Q: What does PBE+D3(BJ) give for monoclinic Hf1 Nb1 S8 Ta1 Zr1 (P2/m, monoclinic)?
A: The volume of the conventional unit cell is 237.4 Å³ and the number of formula units Z is 1.

Q: What does rSCAN give for fluorite TiO2 (Fm-3m)?
A: The unit cell volume (12 atoms) is 110.2 Å³.

Task: estimate the r²SCAN+rVV10 result for monoclinic copper germanium sulphide.
Answer: unit cell volume 433.2 Å³ and number of formula units Z 4

Q: What does r²SCAN+rVV10 give for rhombohedral Bi2 Si1 Te5 (R3̄m, rhombohedral)?
A: The unit cell volume (hexagonal axes, 24 atoms) is 755.3 Å³ and the volume per atom is 31.47 Å³.

Task: estimate the PET-MAD-S 1.6 (machine-learned potential) result for trigonal Hg6 Se5 Te1 (P3̄m1, trigonal).
Answer: conventional cell volume (Z = 1) 295.6 Å³

Q: What does GGA-PBEsol give for tetragonal Al2 Ni1 Sc1 (P4/mmm, tetragonal)?
A: The unit cell volume is 61.34 Å³ and the number of atoms in the cell is 4.

Q: What does GGA-PBEsol give for monoclinic Au4 Ge4 La3 Y1 (C2/m, monoclinic)?
A: The unit cell volume is 540.9 Å³ and the number of formula units Z is 2.

Q: What does optB88-vdW give for CoPt2Ni3Si6 (P4mm)?
A: The conventional cell volume (12 atoms) is 156.4 Å³ and the volume per atom is 13.03 Å³.

Q: What does r²SCAN+U+rVV10 give for cubic Cl6 Fe1 K2 (Fm3̄m, cubic)?
A: The conventional cell volume is 876.6 Å³ and the number of formula units Z is 4.

Q: What does HSE give for cubic diarsenic pentoxide (I2₁3, cubic)?
A: The unit cell volume is 609.3 Å³, the number of formula units Z is 4 and the volume per atom is 21.76 Å³.

Q: What does HSE give for trigonal Ba3 Ca1 O8 Pb2 (P3̄m1, trigonal)?
A: The cell volume V is 259.4 Å³ and the number of formula units Z is 1.

Task: estimate the PET-OMat-S+D3(BJ) (machine-learned potential) result for monoclinic Al3 Ga1 S1 Se1 Te2 (Cm, monoclinic).
Answer: cell volume (16 atoms) 430.5 Å³ and volume per atom 26.91 Å³